{"formula": "La2ZnSi", "sg": "P4/mmm", "xc": "TM", "remark": "doubtful: it includes the strain energy of another functional's geometry", "formation energy [eV per atom]": -0.47}
{"formula": "Ti2Ru", "sg": "P4/mmm", "xc": "optB88-vdW", "remark": "doubtful: it includes the strain energy of another functional's geometry", "formation energy [eV per atom]": -0.52}